Computed values

r²SCAN run on epsilon-iron carbide, (112̄1)-oriented surface finished: surface energy = 2.20 J/m2
r²SCAN run on ordered Hg₀.₅Cd₀.₅Te (Pbam), (110)-oriented surface finished: surface energy = 0.19 J/m2
r2SCAN+rVV10 run on Y₄CSn₂ (I4/mmm), (100)-oriented surface, 11.8 Å film finished: surface energy = 1.36 J/m2
r2SCAN+rVV10 run on In₄As₃Te (I4̄2m), (101)-oriented surface finished: surface energy = 0.49 J/m2
PBEsol run on orthorhombic NbCaO₃, (001)-oriented surface finished: surface energy = 1.34 J/m2
HSE12 run on ordered Mg₀.₅Cd₀.₅Te (R3m), (112̄0)-oriented surface, 11.4 Å film (remark: doubtful: it includes the strain energy of another functional's geometry) finished: surface energy = 0.30 J/m2
r2SCAN+rVV10 run on gold(I) iodide (Cmcm), (131)-oriented surface finished: surface energy = 0.27 J/m2
r²SCAN run on Sn₂Mn₃ (Pnma), (011)-oriented surface finished: surface energy = 0.95 J/m2